Computed values

In3GaP2Sb2 (space group R3m) was studied in r²SCAN+D3(BJ)-ATM, where its cell volume V (hexagonal axes, 24 atoms) equals 681.2 Å³.
Within PET-OMat-S (machine-learned potential), HfInPtRh (space group I-4m2, #119) is found to have a cell volume V of 139.1 Å³ and a number of formula units Z of 2.
IIrSe (space group Pnma, #62) was studied in rev-vdW-DF2, where its cell volume V equals 284.8 Å³ and its number of formula units Z equals 4.
Within HISS, NiO4Y2 (space group I4/mmm, #139) is found to have a cell volume V of 165.1 Å³ and a number of atoms in the cell of 14.
Within DFT (r2SCAN), La3Zn2Si2 (space group Immm) is found to have a cell volume V (14 atoms) of 350.1 Å³ and a volume per atom of 25.01 Å³.
Within r²SCAN+rVV10, GaAlS2 (space group R3m) is found to have a cell volume V (hexagonal axes) of 259.3 Å³, a number of formula units Z of 3 and a volume per atom of 21.61 Å³.
Within DFT-PBEsol, CaF2 (space group Pnma, #62) is found to have a cell volume V (Z = 4) of 146.6 Å³.
MgPb2S2Se (space group Imm2, #44) was studied in MACE-MPA-0 (machine-learned potential), where its cell volume V equals 303.0 Å³, its number of formula units Z equals 2 and its volume per atom equals 25.25 Å³.
PS2Se2Tl (space group P1, #1) was studied in DFT (LDA), where its cell volume V (Z = 1) equals 149.3 Å³.
KLi2NaTe2 (space group P4mm, #99) was studied in DFT-PBEsol, where its cell volume V (6 atoms) equals 161.3 Å³ and its volume per atom equals 26.89 Å³.
Within PET-MAD-S 1.6 (machine-learned potential), cubic CaTiO3 (space group Pm-3m) is found to have a cell volume V (5 atoms) of 57.09 Å³.
CdMg3STe3 (space group R3m) was studied in DFT-PBEsol, where its cell volume V (hexagonal axes, 24 atoms) equals 734.3 Å³ and its volume per atom equals 30.60 Å³.
Within DFT (r2SCAN), Co15Ge16Mg16Sn (space group I-42m, #121) is found to have a cell volume V (Z = 2) of 1504 Å³.
Mo4Nb3W2 (space group P-3m1, #164) was studied in DFT (r2SCAN), where its cell volume V equals 147.2 Å³ and its number of atoms in the cell equals 9.
Within PET-OMAD-S+D3(BJ) (machine-learned potential), S7Sb8Se5 (space group Pm, #6) is found to have a cell volume V of 459.7 Å³ and a number of atoms in the cell of 20.
CdCeCsSe3 (space group Cmcm, #63) was studied in DFT-PBE, where its cell volume V (Z = 4) equals 836.6 Å³ and its volume per atom equals 34.86 Å³.
Within DFT (LDA), HfN2Ta (space group P-3m1, #164) is found to have a cell volume V of 43.31 Å³ and a number of atoms in the cell of 4.
Cu4MgO5 (space group P63mc, #186) was studied in DFT-PBEsol, where its cell volume V equals 225.5 Å³ and its number of atoms in the cell equals 20.
O5Pt2W (space group Pm, #6) was studied in DFT (r2SCAN), where its cell volume V (80 atoms) equals 1112 Å³.
Nb5Re (space group Cmmm) was studied in DFT (r2SCAN), where its cell volume V (Z = 2) equals 207.4 Å³.
AuO6ScSn2 (space group Pmm2, #25) was studied in DFT-PBEsol, where its cell volume V (Z = 1) equals 134.8 Å³.
Al2As3Ga (space group Cmcm, #63) was studied in DFT-PBE, where its cell volume V (Z = 4) equals 550.3 Å³.
IrRh (space group P-6m2, #187) was studied in DFT (LDA), where its cell volume V (Z = 1) equals 27.18 Å³.
Within DFT (r2SCAN), Ir2O3 (space group Pn-3m, #224) is found to have a cell volume V of 108.6 Å³ and a number of atoms in the cell of 10.
Within r²SCAN+rVV10, CsO2PS (space group P-1, #2) is found to have a cell volume V of 453.0 Å³ and a number of formula units Z of 4.
Al4CuNi3 (space group P2/m, #10) was studied in DFT-PBEsol, where its cell volume V equals 97.46 Å³ and its number of atoms in the cell equals 8.
Within DFT (r2SCAN), BiGa2LaO6 (space group I-42m, #121) is found to have a cell volume V (20 atoms) of 232.6 Å³ and a volume per atom of 11.63 Å³.
Within DFT-PBEsol, MnTe (space group P42/mnm, #136) (remark: not the ground state) is found to have a cell volume V of 255.0 Å³, a number of formula units Z of 4 and a volume per atom of 31.88 Å³.
double perovskite MgNd2O6Ti was studied in rigid-ion Morse (force field), where its cell volume V equals 246.2 Å³ and its number of formula units Z equals 2.
AgTe2Tl (space group I-4m2, #119) was studied in RPBE, where its cell volume V (Z = 2) equals 256.2 Å³.
HfS4Zr (space group P3m1, #156) was studied in rev-vdW-DF2, where its cell volume V equals 135.0 Å³ and its number of formula units Z equals 1.
Within DFT (r2SCAN), C2CdGaSc6 (space group Fm-3m, #225) is found to have a cell volume V of 733.6 Å³ and a number of atoms in the cell of 40.